Calculated properties

With r2SCAN, we obtain for the (011) facet of B19 PdTi (Pmma) a surface energy of 1.8 J/m^2.
With r2SCAN+rVV10, we obtain for the (311) facet of cubic ThB12 (Fm-3m) a surface energy of 3.0 J/m^2.
With r2SCAN, we obtain for the (010) surface of Be2SnSiN4 (Pc) a surface energy of 1.9 J/m^2.
With r2SCAN, we obtain for the (110) facet of tetragonal ZnAg2GeS4 (I-42m) a surface energy of 0.5 J/m^2.
With r2SCAN, we obtain for the (410) facet of monoclinic Rb3KB4F16 (P21/m) a surface energy of 0.1 J/m^2.
Calculations on the (103) facet of tetragonal Bi2Sr4O (I4mm) with r2SCAN+rVV10 (remark: may be polar) yield a surface energy of 0.8 J/m^2.
With HISS, we obtain for the (100) facet of orthorhombic PbSbO2I (Cmcm) (5.7 Å thick) (remark: doubtful: it includes the strain energy of another functional's geometry) a surface energy of 0.3 J/m^2.
With r2SCAN, we obtain for the (11-3) facet of double perovskite OsNiLa2O6 a surface energy of 1.3 J/m^2.
Calculations on the (101) surface of Ag2ZnSiTe4 (I-4) with r2SCAN+rVV10 yield a surface energy of 0.4 J/m^2.
With r2SCAN+U, we obtain for the (10-1) surface of Ca4V2O9 (P-1) a surface energy of 0.5 J/m^2.
Calculations on the (321) surface of TlCl (Pm-3m) with r2SCAN yield a surface energy of 0.2 J/m^2.
Calculations on the (01-12) facet of trigonal V5Cr2Al5O18 (P-3) with r2SCAN (remark: perhaps lowered by a distortion) yield a surface energy of 1.8 J/m^2.
With r2SCAN+rVV10, we obtain for the (110) facet of layered Ti3Li2O7 a surface energy of 1.0 J/m^2.
With r2SCAN, we obtain for the (11-20) facet of trigonal Al3NiPt (P3m1) (6.2 Å thick) a surface energy of 1.7 J/m^2.